Calculated properties

| formula | space group | method | result |
|---|---|---|---|
| Mg4Cu4AsP3 | I4mm | DFT-HSE06 | unit cell volume (24 atoms) 372.2 Å³ |
| cubic Sr₂FeH₆ | No. 225 | DFT-r2SCAN | cell volume V (Z = 4) 405.7 Å³ |
| trigonal BeAlAsTe | No. 156 | DFT-r2SCAN | unit-cell volume 91.52 Å³; number of atoms in the cell 4 |
| CaGaAlSe2S2 | P21 | DFT-PBEsol | unit cell volume 336.6 Å³; number of formula units Z 2; volume per atom 24.05 Å³ |
| thortveitite (scandium pyrosilicate) | - | DFT (LDA) | unit cell volume 246.5 Å³; number of atoms in the cell 22 |
| tetragonal LiCrGeO₄ | No. 115 | DFT-HSE06 | unit cell volume (28 atoms) 275.5 Å³; volume per atom 9.840 Å³ |
| wurtz-stannite Cu₂HgSiS₄ | - | HSE06+D3 | cell volume V 299.2 Å³; number of formula units Z 2 |
| TaNbV2Ni12 | Fmm2 | MACE-MPA-0 (machine-learned potential) | unit cell volume 759.7 Å³; number of formula units Z 4; volume per atom 11.87 Å³ |
| cubic BaSrHfSnO₆ | No. 216 | DFT-r2SCAN | volume of the unit cell 559.8 Å³; number of formula units Z 4 |
| hexagonal Ti₄PdInC₂ | No. 187 | DFT-PBEsol | unit cell volume (Z = 1) 109.7 Å³; volume per atom 13.71 Å³ |
| monoclinic ZrMoSn₂S₈ | No. 12 | MACE-MPA-0 (machine-learned potential) | unit cell volume 557.3 Å³; number of formula units Z 2 |
| trigonal Cu₃Mg(OH)₆Cl₂ | No. 164 | r²SCAN+rVV10 | volume of the conventional unit cell (18 atoms) 190.1 Å³ |
| rhombohedral Hf₂InN | No. 160 | DFT-r2SCAN | unit cell volume (hexagonal axes) 201.2 Å³; number of atoms in the cell 12 |
| monoclinic silver diphosphide | No. 14 | DFT-PBEsol | unit cell volume (12 atoms) 219.2 Å³; volume per atom 18.26 Å³ |
| orthorhombic TiTaMo₆ | No. 38 | DFT-r2SCAN | volume of the unit cell 253.5 Å³; number of atoms in the cell 16 |
| tetragonal TaNbRh₄Al₆ | No. 139 | DFT-PBEsol | conventional cell volume (24 atoms) 340.7 Å³; volume per atom 14.20 Å³ |
| Hf4RhZn | P4/mmm | GAM | volume of the conventional unit cell (6 atoms) 117.3 Å³; volume per atom 19.55 Å³ |
| tetragonal CdIn₂GeAs₄ | No. 121 | B1WC | unit cell volume (Z = 2) 416.0 Å³; volume per atom 26.00 Å³ |
| tetragonal La₂ScTiO₆ | No. 87 | DFT-PBE | unit-cell volume (Z = 2) 257.2 Å³ |
| monoclinic Bi₄HgS₂I₂ | No. 12 | r²SCAN+D4 | volume of the unit cell 634.9 Å³; number of formula units Z 2 |
| rhombohedral Ga₂I₃ | No. 148 | r²SCAN+rVV10 | unit-cell volume (hexagonal axes, Z = 6) 1122 Å³ |
| BaCa2F6 | P-3m1 | DFT-HSE06 | unit cell volume (Z = 1) 141.3 Å³ |
| CuBSeS | Cc | DFT-HSE06 | volume of the unit cell 248.2 Å³; number of formula units Z 4 |
| monoclinic Co₃Pt₂Ni₃ | No. 6 | DFT-PBEsol | unit cell volume (8 atoms) 95.03 Å³ |
| tetragonal La₂CuAu₄Ga₃ | No. 115 | DFT-r2SCAN | volume of the unit cell 205.7 Å³; number of formula units Z 1 |
| orthorhombic Y₂NiAuAl₄ | No. 38 | DFT-r2SCAN | unit cell volume (Z = 2) 297.6 Å³; volume per atom 18.60 Å³ |
| trigonal Ga₄Te₂SeS | No. 156 | PBE+D3(BJ) | unit cell volume 211.6 Å³; number of formula units Z 1 |
| monoclinic SrCaYAgSe₄ | No. 10 | DFT (LDA) | cell volume 195.7 Å³; number of formula units Z 1 |
| monoclinic Pt₇NiGe₄ | No. 12 | optPBE-vdW | unit cell volume (24 atoms) 379.1 Å³ |
| stannite copper cadmium germanium selenide | No. 121 | GAM | unit cell volume (Z = 2) 408.1 Å³ |
| monoclinic ZnCrO(AsO₄) | No. 15 | r²SCAN+U | volume of the conventional unit cell (32 atoms) 383.4 Å³ |
| hexagonal KGaSi | No. 187 | DFT-PBEsol | volume of the unit cell (3 atoms) 79.54 Å³; volume per atom 26.51 Å³ |